TaWC2 (P63/mmc) was studied in r2SCAN, where its magnetic moment per atom equals 0.0 μB/atom.

LuIrBe (I4_1md, no. 109) was studied in r2SCAN, where its magnetic moment per atom equals 0.0 μB/atom.

Within r2SCAN, MgAl2Ge3 (P2/m, no. 10) is found to have a magnetic moment per atom of 0.0 μB/atom.

TbCo2As2 (I4/mmm, no. 139) was studied in r2SCAN (remark: 4f moments left out), where its magnetic moment per atom equals 0.4 μB/atom.

LaBe2C2 (P4/mbm) was studied in r2SCAN, where its magnetic moment per atom equals 0.0 μB/atom.

Within r2SCAN, Ni3SnSbS2 (R-3m, no. 166) is found to have a magnetic moment per atom of 0.0 μB/atom.

Pt2HfO6 (P-31m, no. 162) was studied in r2SCAN, where its magnetic moment per atom equals 0.0 μB/atom.

Li2CoIn (I-4m2, no. 119) was studied in r2SCAN, where its magnetic moment per atom equals 0.0 μB/atom.